According to hybrid DFT (HSE06), monoclinic SrPdF5 (space group C2/c) has a maximum absolute site-projected moment within Pd spheres of 0.58 μ_B.
At the hybrid DFT (HSE06) level, monoclinic BaSrCoO4 (space group P2_1/m) shows a maximum absolute site-projected moment within Co spheres of 3.02 μ_B and a maximum absolute site-projected moment within O spheres of 0.42 μ_B.
According to hybrid DFT (HSE06), K3Li2RhF9 (space group P-3m1) has a maximum absolute site-projected moment within Rh spheres of 0.62 μ_B.
At the hybrid DFT (HSE06) level, K2NiF5 (space group P4/mmm) shows a maximum absolute site-projected moment within Ni spheres of 0.85 μ_B.
At the hybrid DFT (HSE06) level, tetragonal NaBiMoReO8 (space group I-4) shows a maximum absolute site-projected moment within Re spheres of 0.33 μ_B.
At the hybrid DFT (HSE06) level, triclinic MnV(PO4)2(OH)2 (space group P-1) shows a maximum absolute site-projected moment within Mn spheres of 2.63 μ_B and a maximum absolute site-projected moment within V spheres of 0.80 μ_B.
At the hybrid DFT (HSE06) level, trigonal NaU(SO4)2·H2O (space group P3_221) shows a maximum absolute site-projected moment within U spheres of 2.59 μ_B.
At the hybrid DFT (HSE06) level, trigonal AgMnVCl6 (space group P-31c) shows a maximum absolute site-projected moment within Mn spheres of 4.50 μ_B and a maximum absolute site-projected moment within V spheres of 1.77 μ_B.